Computed values

Q: What does MACE-MPA-0 (machine-learned potential) give for tetragonal AgNiPd6 (space group #123)?
A: The volume of the unit cell is 122.1 Å³ and the number of formula units Z is 1.

Q: What does DFT (PBE) give for orthorhombic ReW2 (space group #69)?
A: The volume of the unit cell is 187.8 Å³ and the number of formula units Z is 4.

Q: What does r2SCAN+rVV10 give for Ba4SiAs4 (space group P42/nmc)?
A: The volume of the unit cell (Z = 2) is 592.0 Å³.

Q: What does r2SCAN meta-GGA give for D88 Si3Zr5?
A: The volume of the unit cell (16 atoms) is 308.6 Å³ and the volume per atom is 19.29 Å³.

Q: What does r2SCAN+U give for monoclinic Co2F5 (space group #15)?
A: The volume of the unit cell is 335.4 Å³ and the number of formula units Z is 4.

Task: estimate the r2SCAN+U result for monoclinic Ba2CoCr2F14Mg (space group #15).
Answer: volume of the unit cell (Z = 4) 1036 Å³

Task: estimate the r2SCAN+D3(BJ) result for Bi2Se (space group P-3m1).
Answer: volume of the unit cell (Z = 4) 370.4 Å³ and volume per atom 30.87 Å³

Q: What does r2SCAN+rVV10 give for monoclinic Ga3ITe4 (space group #5)?
A: The volume of the unit cell (16 atoms) is 523.4 Å³.